Simulation summary

Crystal; Symmetry; Functional; Result
ordered Al0.25Ga0.75P; P3m1; HSE06; "cell volume V 163.5 Å³; number of atoms in the cell 8; volume per atom 20.44 Å³"
PuTl3; Pm-3m; r2SCAN; cell volume (4 atoms) 108.1 Å³
Mg2Ti2Cu2O; I4/mmm; r2SCAN; "volume of the conventional unit cell 218.5 Å³; number of atoms in the cell 14"
AgZnCdTlS4; Ama2; PBEsol; "unit cell volume 745.8 Å³; number of atoms in the cell 32"
Ti8MoSi2; C2/m; r2SCAN; "cell volume 358.2 Å³; number of formula units Z 2"
Fr2TlScCl6; Fm-3m; PBEsol; "cell volume V 1316 Å³; number of atoms in the cell 40; volume per atom 32.91 Å³"
Pt2Zn; Fd-3m; HSE06; cell volume (24 atoms) 401.5 Å³
KLaTe4; P4/nbm; r2SCAN+rVV10; "cell volume V 426.7 Å³; number of formula units Z 2"
Zr3AlO; Cmcm; PBEsol; "volume of the conventional unit cell (Z = 4) 336.9 Å³; volume per atom 16.85 Å³"
ordered Ta0.5Nb0.5; P4/mmm; PET-OMat-S (machine-learned potential); cell volume (2 atoms) 36.53 Å³
Lu3TlC; Pm-3m; PET-OMat-S (machine-learned potential); "unit cell volume 109.1 Å³; number of atoms in the cell 5; volume per atom 21.83 Å³"
LiNiOS; R3m; PBEsol; "cell volume V (hexagonal axes) 132.4 Å³; number of atoms in the cell 12"
ordered In0.5Ga0.5Te; I222; PBE; volume of the conventional unit cell (16 atoms) 494.7 Å³
SrAg2Al3; P6/mmm; PBEsol+D3(BJ); "unit cell volume 114.3 Å³; number of formula units Z 1"
Mn4Pt2CuAg; C222; PET-OMat-S (machine-learned potential); "volume of the conventional unit cell 238.3 Å³; number of atoms in the cell 16"
Al2O3; R3m; PET-OMat-S (machine-learned potential); "conventional cell volume (hexagonal axes) 139.5 Å³; number of formula units Z 3"